PET-OMAD-S (machine-learned potential) predicts that InBP2 (P3m1) has a formation energy of 0.13 eV/atom.
HSE06 predicts that KY2CuS4 (Cmcm) has a formation energy of -1.87 eV/atom.
PBEsol predicts that ZrTaGe₂ (R3̄m, no. 166) has a formation energy of -0.40 eV/atom.
r²SCAN predicts that CsEu2Nb3O10 (P4/mmm) has a formation energy of -3.06 eV/atom.
PBEsol predicts that ZrTaC₂ (P4/mmm, no. 123) has a formation energy of -0.81 eV/atom.
LAK predicts that Li₃P (R3̄m, no. 166) has a formation energy of -0.66 eV/atom.
r²SCAN predicts that ScAl(BO3)2 (R-3) has a formation energy of -3.12 eV/atom.
r²SCAN+rVV10 predicts that Cs₂CrI₄ (P2₁/c, no. 14) has a formation energy of -1.23 eV/atom.
r²SCAN gives Na₄CdO₃ (Imm2, no. 44) a formation energy of -1.34 eV/atom.
r²SCAN predicts that Ti₂NbAl (Fm3̄m, no. 225) has a formation energy of -0.25 eV/atom.
r²SCAN gives FrCsSe2 (Imm2) a formation energy of -1.10 eV/atom.
PBEsol gives W₂FeB₂ (P4/mbm, no. 127) a formation energy of -0.43 eV/atom.
SevenNet-0 (machine-learned potential) gives GeSiC2 (R3m) a formation energy of 0.40 eV/atom.
In the lab, SiO2 (α-quartz, P3121) shows a formation enthalpy of -217 kcal/mol. PBEsol gives fluorite-type SiO2 (Fm-3m) a formation energy of -1.68 eV/atom.
r²SCAN+U gives MgNiO₂ (Fd3̄m, no. 227) a formation energy of -2.14 eV/atom.
PBEsol gives Heusler TiPd₂Sn (Fm3̄m, no. 225) a formation energy of -0.64 eV/atom.